Computed values

According to r²SCAN+rVV10, a film of WSi2(001) [I4/mmm] on Na4OI2(001) [I4/mmm] has a shortest distance across the interface of 3.01 angstrom and an interface dipole of 1.09 eV.